* Sr6Ga2N [No. 225]: r2SCAN cell volume V (Z = 4) 1179 Å³
* Mg3Pd6Ag2Au [No. 12]: HSE06 volume of the conventional unit cell 383.6 Å³, number of formula units Z 2